## Ba3SrAg4 (Pmm2)
DFT (r2SCAN) results
g(EF): 0.72 per eV per atom